HfNb3 (P4/mmm); DFT (PBE); cell volume (Z = 1) 76.81 Å³
tantalum molybdenum silicide TaMo2Si6 (C2/m, #12); PET-OMat-S (machine-learned potential); cell volume 251.3 Å³; number of atoms in the cell 18; volume per atom 13.96 Å³
tantalum molybdenum boride TaMoB2 (C2, #5); MS0; cell volume (8 atoms) 85.25 Å³
MgScReN4 (P4122); DFT (r2SCAN); cell volume (28 atoms) 327.3 Å³